DFT results

Within r²SCAN+SOC, SnSe5 in C2/m (remark: The undoped crystal's own electrons and holes change the coefficient by 10 μV/K or more up to 10¹⁸ per cm³ at 600 K and up to 10¹⁹ at 900 K, and the second set's often at heavier doping and lower temperature too. Those values, of which some even have their sign reversed, hang on the gap, and on giving electrons and holes the same relaxation time. r2SCAN usually makes a gap too narrow. HSE06 gives these bands a gap of 0.76 eV) is found to have an electrical conductivity per relaxation time σ/τ of the undoped material in its most conductive direction at room temperature of 0.00017 ×10¹⁸ per Ω m s, an electrical conductivity per relaxation time σ/τ of the undoped material in its most conductive direction at 600 K of 0.072 ×10¹⁸ per Ω m s, an electrical conductivity per relaxation time σ/τ of the undoped material in its most conductive direction at 900 K of 0.74 ×10¹⁸ per Ω m s, a σ2/τ (undoped, 300 K) of 0.00016 ×10¹⁸ per Ω m s, a σ2/τ (undoped, 600 K) of 0.070 ×10¹⁸ per Ω m s and a σ2/τ (undoped, 900 K) of 0.72 ×10¹⁸ per Ω m s.